DFT results

- RbSnCl3 (space group R3c): G₀W₀@r2SCAN calculated difference between the direct and fundamental G0W0 band gaps without excitonic effects 0.00 eV
- orthorhombic CsLuCdTe3 (space group Cmcm, No. 63): G₀W₀@r2SCAN calculated difference between the direct and fundamental G0W0 band gaps without excitonic effects 0.05 eV